formula  space group  case  theory  remark  result  experimental value
orthorhombic Cd1 Se3 Te1 Zn3  Ima2  -  PET-MAD-S 1.6+D3(BJ) (machine-learned potential)  -  volume 25.2 Å³/atom  -
rhombohedral As1 Mg1 Se3  R-3  -  r2SCAN+rVV10  -  quadrupole coupling size (As) 1.85 MHz; highest NQR line (As) 0.926 MHz; field gradient Vzz (Se) 50.7 ×10²¹ V/m²; field gradient's asymmetry (Se) 0.06  -
tetragonal As2 Ca1 Cs2 Mg1  P-4m2  -  r2SCAN+rVV10  -  volume 33.1 Å³/atom  -
orthorhombic Cs1 Np1 O6 Os1  Imma  -  r²SCAN  -  net moment 0.00 μB/atom  -
tetragonal Ag1 Cu2 P1 Se4  I-42m  -  r²SCAN  -  field gradient Vzz (P) 0.29 ×10²¹ V/m²; field gradient's asymmetry (P) 0.00; field gradient Vzz (Se) 42.8 ×10²¹ V/m²; field gradient's asymmetry (Se) 0.10  -
trigonal diiron silicide (Fe2Si)  P-3m1  -  r²SCAN  doubtful  net moment 0.67 μB/atom  -
TaV4Ga3  Immm  -  r²SCAN  -  largest spin moment within a sphere 0.60 μB  -
Co3Si  I4/mmm  (100) surface, 3.5 Å film  r²SCAN  -  net moment 1.22 μB/atom  -
orthorhombic Mn1 Sr2 Te3  Pnma  -  r2SCAN+rVV10  -  volume 32.9 Å³/atom  -
hexagonal Cd3 F12 K5  P-62m  -  r²SCAN  -  mean Bader charge (K) 0.89 e; mean Bader charge (Cd) 1.53 e; mean Bader charge (F) -0.75 e  -
tetragonal trinickel silicide (Ni3Si)  I4/mmm  -  PBEsol  -  density of states within about 0.2 eV of the Fermi level 0.645 states/eV per atom; mean Fermi velocity 3.586 10⁵ m/s; Drude plasma energy (mean over directions) 5.235 eV; Drude plasma energy (in the basal plane) 4.321 eV; Drude plasma energy (along c) 6.699 eV; resistivity times mean free path, ρλ (mean over directions) 8.517 10⁻¹⁶ Ω m²  -
cubic potassium iodide (KI)  Fm-3m  -  PBE0  -  highest phonon at Γ with LO-TO splitting 131 cm⁻¹; LO phonon at Γ 131 cm⁻¹  zone-centre LO phonon 139 cm⁻¹ (rock-salt, single crystal, from assignment of second-order Raman spectra)
Li5Pd  P-62m  -  HSE03  -  calculated band gap 0.00 eV  -
interface between IrSi and Si(001), with interfacial In  -  -  r²SCAN  -  interface energy 1.24 J/m²  -
orthorhombic Mg5 Pt2 Sr1  Immm  -  r²SCAN  -  resistivity times mean free path along worst axis 14.2 ×10⁻¹⁶ Ω m²  -
monoclinic In1 Nb1 O6 Sr2  P2_1/c  Dy at the Sr position (DySr)  r2SCAN with HSE06 band edges  further charges may be stable  emission width at 300 K (hole capture at charge 0) 0.66 eV  -
cubic Al3 Ga1 Sb4  P-43m  hole carriers  r2SCAN + spin-orbit coupling  The undoped crystal's own electrons and holes change the coefficient by 10 μV/K or more up to 10¹⁸ per cm³ at 900 K, and the second set's often at heavier doping and lower temperature too. Those values hang on the gap, and on giving electrons and holes the same relaxation time. r2SCAN usually makes a gap too narrow. HSE06 gives these bands a gap of 0.90 eV  highest power factor over relaxation time (300 K) 5.2 ×10¹⁰ W/(m K² s); highest power factor over relaxation time (600 K) 16 ×10¹⁰ W/(m K² s); highest power factor over relaxation time (900 K) 36 ×10¹⁰ W/(m K² s)  -
rhombohedral Cu3 La1 S3  R-3  -  r²SCAN  -  hole mass (in the ab plane) 0.72 m_e; hole mass (along c) 1.8 m_e  -
tetragonal Co2 Hf2 Y1  I4/mmm  -  r²SCAN  -  permittivity at 633 nm (ε1) 8.2; permittivity at 633 nm (ε2) 19  -
cubic Ac1 Ag1 Cl6 Fr2  Fm-3m  -  r2SCAN + spin-orbit coupling  -  valence spin splitting 0.00 meV; valence spin splitting coefficient α 0.00 eV Å; conduction spin splitting 0.00 meV; conduction spin splitting coefficient α 0.00 eV Å  -
wurtzite AlN  P63mc  S on N's site next to Zr on Al's site  r²SCAN  -  transition level above valence band (+2/+1) 2.93 eV; transition level above valence band (+1/0) 3.81 eV; transition level above valence band (0/-1) 4.95 eV  -
orthorhombic Ge1 O1 Sr3  Imma  -  HSEsol+SOC  -  calculated smallest direct gap 0.451 eV  -
rhombohedral F6 Mo1 Zn1  R-3  (11-20)-oriented surface, 10.4 Å film  HSE12s  -  net moment 0.25 μB/atom  -
Rb2PtS2  Cmc21  -  r2SCAN+rVV10 shifted to the HSE06 gap  -  calculated onset above band gap 0.63 eV; onset of direct absorption at 10 per μm 3.64 eV; direct absorption at 589 nm 0.00 per μm; efficiency of an ideal solar cell 0.5 μm thick by direct absorption 3.3 %  -